Simulation summary

r2SCAN+rVV10 run on Rb2NaTmCl6 in Fm-3m finished: CB1–CB2 separation = 0.01 eV, m_h* = 2.2 m0, valence band DOS mass = 8.5 m0, effective valence band density of states (300 K) = 6.2e+20 cm⁻³